{"compound": "tetragonal K₂PbP₄O₁₂", "space_group": "I-4", "system": "at 300 K", "method": "r²SCAN", "a-axis phonon thermal conductivity κph [W/m·K]": 0.71, "lattice thermal conductivity along [010] [W/m·K]": 0.71, "κph ∥ c [W/m·K]": 0.62}
{"compound": "Rh6Sn4B", "space_group": "P63/mmc", "system": "(10-11) surface, ending in B over Rh", "method": "r²SCAN", "workfunction [eV]": 4.49}
{"compound": "Sc5Pd2Pt", "space_group": "I4/mcm", "method": "r²SCAN", "3d-projected electron count per Sc site in the occupied bands": 1.8, "EF-referenced center of mass of the occupied Sc 3d partial DOS [eV]": -1.87, "4d-projected electron count per Pd site in the occupied bands": 9.3, "EF-referenced center of mass of the occupied Pd 4d partial DOS [eV]": -3.91, "5d-projected electron count per Pt site in the occupied bands": 9.0, "EF-referenced center of mass of the occupied Pt 5d partial DOS [eV]": -3.79}
{"compound": "monoclinic Hf₂Zr₂Co₂In₅", "space_group": "P2/m", "method": "r²SCAN", "elastic shear modulus [GPa]": 62, "modulus of elasticity [GPa]": 155}
{"compound": "monoclinic C₅H₅ClN₂", "space_group": "P2₁/c", "method": "r2SCAN+rVV10", "energy above the ground-state hull [meV per atom]": 272, "cohesive energy of the solid [eV/atom]": 4.80, "density ρ [g/cm3]": 1.65}
{"compound": "monoclinic RbLiMoCl₆", "space_group": "C2", "method": "r2SCAN+U+rVV10", "energy above the ground-state hull [meV per atom]": 49, "density ρ [g/cm3]": 2.61}
{"compound": "Rb2MnZr3S8", "space_group": "R3m", "method": "HSE", "calculated minimum direct band gap [eV]": 1.64}
{"compound": "orthorhombic Rb₂Au₂TeSe", "space_group": "Amm2", "method": "r2SCAN+rVV10", "a-axis hole effective mass [m_e]": 0.49, "hole effective mass along b [m_e]": 0.76, "c-axis hole effective mass [m_e]": 3.2}
{"compound": "tetragonal Ca₂TiO₄", "space_group": "I4/mmm", "method": "TASK", "calculated minimum direct band gap [eV]": 3.106}
{"compound": "rhombohedral Cs₃PaPu₃Se₈", "space_group": "R-3m", "method": "r2SCAN+rVV10", "energy offset ΔE to the next same-spin valence band [eV]": 0.58, "energy separation between the spin-up and spin-down valence-band maxima [eV]": 1.87}
{"compound": "LaSc5In4", "space_group": "P4/mmm", "method": "r²SCAN", "electronic density of states at the Fermi level N(EF) [per eV per atom]": 0.48}
{"compound": "orthorhombic Cu₂VO₅", "space_group": "Pnnm", "method": "r²SCAN", "energy above the ground-state hull [meV per atom]": 53, "cohesive energy of the solid [eV/atom]": 4.77, "density ρ [g/cm3]": 4.13}